Calculated properties

We ran r2SCAN+rVV10 on Tl3La2NpSe6 in C2/m and found that its magnitude of the Np spin magnetic moment with spin-orbit coupling is 3.56 μB.
When orthorhombic LaCo2CmO6 in Pmc21, No. 26 is calculated with r2SCAN+U, the magnitude of the Cm spin magnetic moment with spin-orbit coupling is 6.22 μB.
When trigonal cobalt tantalum oxide Co4Ta2O9 in P-3c1, No. 165 is calculated with r2SCAN+U, the magnitude of the Co spin magnetic moment with spin-orbit coupling is 2.58 μB.
We ran r2SCAN+U on KBaPuBr6 in P42nm and found that its magnitude of the Pu spin magnetic moment with spin-orbit coupling is 4.66 μB and its total spin mag. moment incl. SO coupling is 4.86 μB per formula unit.
When monoclinic BiMnSe2I in C2/m, No. 12 is calculated with r2SCAN+rVV10, the magnitude of the Mn spin magnetic moment with spin-orbit coupling is 4.38 μB.
When hexagonal barium iridium oxide Ba2IrO6 in P63mc, No. 186 is calculated with DFT (r2SCAN), the magnitude of the Ir spin magnetic moment with spin-orbit coupling is 0.32 μB and the total spin mag. moment incl. SO coupling is 0.91 μB per formula unit.
When PuHO in P4/nmm is calculated with DFT (r2SCAN), the magnitude of the Pu spin magnetic moment with spin-orbit coupling is 4.09 μB.
When monoclinic FeNi4Pt3 intermetallic in C2/m, No. 12 is calculated with DFT (r2SCAN), the magnitude of the Fe spin magnetic moment with spin-orbit coupling is 3.22 μB, the magnitude of the Ni spin magnetic moment with spin-orbit coupling is 0.89 μB and the total spin mag. moment incl. SO coupling is 7.09 μB per formula unit.
When triclinic lithium plutonium chloride Li3Pu2Cl8 in P-1, No. 2 is calculated with DFT (r2SCAN), the magnitude of the Pu spin magnetic moment with spin-orbit coupling is 4.93 μB and the total spin mag. moment incl. SO coupling is 10.72 μB per formula unit.
When rhombohedral vanadium telluride V2Te3 in R-3c, No. 167 is calculated with DFT (r2SCAN), the magnitude of the V spin magnetic moment with spin-orbit coupling is 2.17 μB, the magnitude of the Te spin magnetic moment with spin-orbit coupling is 0.19 μB and the total spin mag. moment incl. SO coupling is 4.11 μB per formula unit.
We ran r2SCAN+U on monoclinic rubidium sodium uranium chloride Rb2NaUCl6 in P21/c, No. 14 and found that its magnitude of the U spin magnetic moment with spin-orbit coupling is 2.61 μB and its total spin mag. moment incl. SO coupling is 2.90 μB per formula unit.
We ran r2SCAN+rVV10 on monoclinic Rb2PaI4Cl2 in C2/m, No. 12 and found that its magnitude of the Pa spin magnetic moment with spin-orbit coupling is 0.86 μB and its total spin mag. moment incl. SO coupling is 0.94 μB per formula unit.